First-principles data

With r2SCAN meta-GGA, we obtain for La3ScP5 [P6_3/mcm] a worst-axis ρ0λ of 50.6 ×10⁻¹⁶ Ω m².
Calculations on Nb vacancy in half-Heusler NbRuSb [F-43m] with r²SCAN with HSE06 band edges yield an emission linewidth at 300 K for hole capture by the -2 charge state of 0.24 eV.
Calculations on a-Ta13Al12.3Zr8O66.8 with r²SCAN+rVV10 (remark: a learned potential made the glass) yield a mean Born effective charge of aluminum of 3.12 e, a mean Born effective charge of oxygen of -2.26 e, a mean Born effective charge of tantalum of 5.61 e and a mean Born effective charge of zirconium of 4.98 e.
Calculations on ScHf3N4 [Pm-3m] with r2SCAN meta-GGA yield an ε″ (interband, 3 eV) of 0.50 and an ε″ (interband, 5 eV) of 3.2.
Calculations on In-site Mg (Mg_In) in fluorite-type AuIn2 (site fraction 1/16) with OFR2 (remark: doubtful) yield a density of electronic states g(E) within roughly 0.4 eV on either side of the Fermi level of 0.311 states/eV per atom.
Calculations on K3Pd3As2 [R-3m] with r²SCAN+rVV10 yield a reflectivity at 450 nm of 18 %, a reflectivity at 550 nm of 22 %, a reflectivity at 633 nm of 38 % and a reflectivity at 650 nm of 39 %.
With HSE06 with spin–orbit coupling, we obtain for electrons in AgZnAsS3 [Cc] a maximum S²σ/τ at 300 K for abs(S) ≥ 100 μV/K of 19 ×10¹⁰ W/(m K² s).
With r2SCAN meta-GGA, we obtain for Ba2Au6ZnSn [C2/m] a worst-axis ρ0λ of 48.4 ×10⁻¹⁶ Ω m².
With r²SCAN+U, we obtain for the neutral Fe vacancy (V_Fe) in Ca2Fe3O8 [P-1] (Wyckoff position 2i (0.49, 0.29, 0.02), Fe-rich limit) a total magnetic moment change ΔM of 4 μ_B.
With r2SCAN meta-GGA, we obtain for Zr2Pd2Zn [P4/mbm] a B0 of 138 GPa.
With r²SCAN with spin–orbit coupling, we obtain for holes in BaSr2Bi2 [P-3m1] (remark: The undoped crystal's own electrons and holes change the coefficient by 10 μV/K or more up to 10¹⁸ per cm³ at 900 K, and the second set's often at heavier doping and lower temperature too. Those values hang on the gap, and on giving electrons and holes the same relaxation time. r2SCAN usually makes a gap too narrow. HSE06 gives these bands a gap of 1.01 eV) a (PF/τ)_max (600 K) of 15 ×10¹⁰ W/(m K² s) and a (PF/τ)_max (900 K) of 20 ×10¹⁰ W/(m K² s).
Calculations on Sc2Zr5O13 [R3] with r2SCAN meta-GGA (remark: without LO-TO splitting) yield a highest optical phonon frequency at Γ of 753 1/cm.
Calculations on SrAuScTe3 [Cmcm] with r²SCAN+rVV10 shifted to the HSE06 gap yield a refractive index na at 589 nm of 3.73, a n (E ∥ b, λ = 589 nm) of 3.73 and a refractive index for 589 nm light polarised parallel to the c-axis of 4.54.
With r2SCAN meta-GGA, we obtain for La2NiAuZn [P21/m] a volume-normalized absorption cross section of a small nanosphere in water (400–700 nm) of 19 μm²/μm³ and a volume-normalized absorption cross section of a small nanosphere in water (700–1350 nm) of 5.6 μm²/μm³.
Calculations on CsCuRhCl6 [C2] with r²SCAN+rVV10 yield a conduction-band density-of-states effective mass of 10 m_0, an effective density of states for electrons at T = 300 K of 8.3e+20 cm⁻³, an energy offset of the next same-spin conduction band of 1.30 eV, an exchange splitting between the conduction band minima of the two spin channels of 1.34 eV, a hole effective mass mh* of 15 m_0 and a valence band DOS mass of 6.8 m_0.
Calculations on LaNiRuB2 [I-4m2] with r2SCAN meta-GGA yield an absorptive part ε2 of the interband dielectric function averaged from 800 to 2500 nm of 24.
With r²SCAN+U+rVV10, we obtain for Rb3Ag2NiBr9 [P-3m1] a Vzz at the Ag nucleus of -0.26 ×10²¹ V/m², a ηQ(Ag) of 0.00, a Vzz at the Ni nucleus of -0.10 ×10²¹ V/m², a ηQ(Ni) of 0.00, a magnitude of e²qQ/h at the Ni site of 0.385 MHz and a highest zero-field quadrupole resonance frequency of the Ni nuclei of 0.193 MHz.
Calculations on Sr15Co2Sc2Ti6O35 [P1] with r2SCAN meta-GGA yield a computed bandgap of 0.44 eV.
Calculations on the Ti vacancy (V_Ti) in Ba3Ti2O7 [Fmm2] with r²SCAN with HSE06 band edges (remark: further charges may be stable) yield an ε(2+/0) − Ev of 0.99 eV, an Ec − ε(2+/0) of 2.88 eV, an ε(3-/4-) − Ev of 1.70 eV and an Ec − ε(3-/4-) of 2.17 eV.
Calculations on LiScAu [Cmcm] with BEEF-vdW yield a crystallographic density Dx of 7.27 g/cc and an electronic density of states at the Fermi level N(EF) of 0.86 per eV per atom.
Calculations on Rh(110) deposited on Bi4Ge3O12(110) with r²SCAN+rVV10 (remark: this method failed a lab check: work of separation) yield an interfacial work of separation of 1.73 J/m2.
With HSE06 hybrid DFT, we obtain for a random substitutional alloy of Zr0.9Ti0.1S3 [P2_1/m] a computed bandgap of 1.90 eV.
With r2SCAN meta-GGA, we obtain for LiZrCo4 [F-43m] a crystallographic density Dx of 7.10 g/cc, a cohesive energy of 4.45 eV per atom and an electronic density of states at the Fermi level N(EF) of 1.048 per eV per atom.
Calculations on the Y–Sc complex (Y_Hf–Sc_Hf) in ordered Hf0.5Zr0.5O2 [Pc] (ordered arrangement of the alloy atoms) with PBE0 yield an ε(0/2-) − Ev of 1.39 eV.